{"formula": "barium nitride hydride", "sg": "R3m, no. 160", "xc": "DD-RSH-CAM", "calculated direct band gap [eV]": 2.625}